DFT results

- cubic zinc rhodium oxide in Fd$\bar{3}$m, T = 300 K: r2SCAN phonon frequency below which 50% of the heat is carried 80 cm⁻¹, phonon frequency below which 90% of the heat is carried 207 cm⁻¹
- trigonal BaCa$_{2}$P$_{2}$ (barium calcium phosphide) in P$\bar{3}$m1, T = 300 K: r2SCAN+rVV10 phonon frequency below which 50% of the heat is carried 47 cm⁻¹, phonon frequency below which 90% of the heat is carried 182 cm⁻¹
- monoclinic CrTeS$_{4}$ in P2/m, T = 300 K: r2SCAN+rVV10 phonon frequency below which 50% of the heat is carried 64 cm⁻¹, phonon frequency below which 90% of the heat is carried 148 cm⁻¹
- rhombohedral CrVO$_{3}$ (chromium vanadium oxide) in R$\bar{3}$, T = 300 K: r2SCAN+U phonon frequency below which 50% of the heat is carried 116 cm⁻¹, phonon frequency below which 90% of the heat is carried 270 cm⁻¹
- rhombohedral copper gallium telluride in R3m, T = 300 K: r2SCAN+rVV10 phonon frequency below which 50% of the heat is carried 36 cm⁻¹, phonon frequency below which 90% of the heat is carried 71 cm⁻¹
- monoclinic ZnSnAsP in Cc, T = 300 K: r2SCAN phonon frequency below which 50% of the heat is carried 36 cm⁻¹, phonon frequency below which 90% of the heat is carried 86 cm⁻¹
- cubic Gd-Au-Bi compound Gd$_{3}$Au$_{3}$Bi$_{4}$ in I$\bar{4}$3d, T = 300 K: r2SCAN+rVV10 phonon frequency below which 50% of the heat is carried 22 cm⁻¹, phonon frequency below which 90% of the heat is carried 57 cm⁻¹
- YbPO4 in I41/amd, at 300 K: r2SCAN phonon frequency below which 50% of the heat is carried 68 cm⁻¹, phonon frequency below which 90% of the heat is carried 158 cm⁻¹
- tetragonal BiIn$_{2}$S$_{4}$ (bismuth indium sulfide) in P4/nnc, T = 600 K: r2SCAN+rVV10 phonon frequency below which 50% of the heat is carried 28 cm⁻¹, phonon frequency below which 90% of the heat is carried 98 cm⁻¹
- La2MoO6 in P21/c, at 300 K: r2SCAN phonon frequency below which 50% of the heat is carried 37 cm⁻¹, phonon frequency below which 90% of the heat is carried 185 cm⁻¹
- K2MgZn2Se4 in C2/m, at 300 K: r2SCAN+rVV10 phonon frequency below which 50% of the heat is carried 45 cm⁻¹, phonon frequency below which 90% of the heat is carried 147 cm⁻¹
- rhombohedral boron carbide, T = 300 K: r2SCAN phonon frequency below which 50% of the heat is carried 176 cm⁻¹, phonon frequency below which 90% of the heat is carried 352 cm⁻¹
- ε1-Cu3Ge in Pmmn, at 300 K: r2SCAN phonon frequency below which 50% of the heat is carried 69 cm⁻¹, phonon frequency below which 90% of the heat is carried 166 cm⁻¹
- tetragonal BiCrSnO$_{6}$ (bismuth chromium tin oxide) in P4$_{2}$nm, T = 300 K: r2SCAN+U phonon frequency below which 50% of the heat is carried 68 cm⁻¹, phonon frequency below which 90% of the heat is carried 156 cm⁻¹
- rhombohedral Li$_{3}$SrMnN$_{3}$ (lithium strontium manganese nitride) in R$\bar{3}$, T = 600 K: r2SCAN phonon frequency below which 50% of the heat is carried 68 cm⁻¹, phonon frequency below which 90% of the heat is carried 198 cm⁻¹
- rock-salt zirconium mononitride, T = 600 K: r2SCAN phonon frequency below which 50% of the heat is carried 126 cm⁻¹, phonon frequency below which 90% of the heat is carried 194 cm⁻¹
- zinc-blende CoO in F-43m, at 300 K: r2SCAN+U phonon frequency below which 50% of the heat is carried 82 cm⁻¹, phonon frequency below which 90% of the heat is carried 152 cm⁻¹
- trigonal BaMg$_{5}$As$_{4}$ (barium magnesium arsenide) in P$\bar{3}$m1, T = 300 K: r2SCAN phonon frequency below which 50% of the heat is carried 67 cm⁻¹, phonon frequency below which 90% of the heat is carried 156 cm⁻¹
- β′-molybdenum(VI) oxide in P2$_{1}$/c, T = 300 K: r2SCAN phonon frequency below which 50% of the heat is carried 88 cm⁻¹, phonon frequency below which 90% of the heat is carried 560 cm⁻¹
- monoclinic Ba$_{2}$Cu(BO$_{3}$)$_{2}$ in C2/m, T = 600 K: r2SCAN phonon frequency below which 50% of the heat is carried 57 cm⁻¹, phonon frequency below which 90% of the heat is carried 219 cm⁻¹
- hexagonal Nb$_{4}$AlC$_{3}$ (niobium aluminum carbide) in P6$_{3}$/mmc, T = 600 K: r2SCAN phonon frequency below which 50% of the heat is carried 175 cm⁻¹, phonon frequency below which 90% of the heat is carried 232 cm⁻¹
- orthorhombic Na$_{2}$PtS$_{2}$ (sodium platinum sulfide) in Cmc2$_{1}$, T = 300 K: r2SCAN phonon frequency below which 50% of the heat is carried 62 cm⁻¹, phonon frequency below which 90% of the heat is carried 124 cm⁻¹
- monoclinic BaZn$_{2}$(PO$_{4}$)$_{2}$ in P2$_{1}$/c, T = 300 K: r2SCAN phonon frequency below which 50% of the heat is carried 33 cm⁻¹, phonon frequency below which 90% of the heat is carried 91 cm⁻¹
- h-boron nitride in P6$_{3}$/mmc, T = 300 K: r2SCAN+rVV10 phonon frequency below which 50% of the heat is carried 242 cm⁻¹, phonon frequency below which 90% of the heat is carried 704 cm⁻¹